Calculated properties

compound & system & method & remark & maximum electron drift velocity [10⁷ cm/s] & applied field needed to bring electrons to 90% of their highest drift velocity [kV/cm] & field E$_p$ at the maximum of the electron velocity-field characteristic [kV/cm] & relative decrease in electron velocity between the peak-velocity field and twice that field [%] & electron v$_d$ (100 kV/cm) [10⁷ cm/s] & average carrier energy for electrons under a 100 kV/cm applied field [eV] \\
\hline
CuAu-type copper gallium sulfide & bands: hse06, direction: fastest, kelvin: 300, field: 100, length: 50, height: 0.83 & ensemble Monte Carlo (on r2SCAN's valleys corrected by HSE06, with an input set by hand) & with an input chosen by hand & 1.72 & 29 & 41 & 23 & 1.21 & 0.783 \\